First-principles data

Compound & Theory & Work per unit area to separate the interface into two free surfaces [J m-2] & Shortest interatomic distance across the interface [Å] & Interface dipole [eV] \\
\hline
trigonal calcium magnesium nitride (0001)/orthorhombic tin monosulfide (100) interface & r2SCAN+rVV10 & 0.59 & 2.18 & -0.96 \\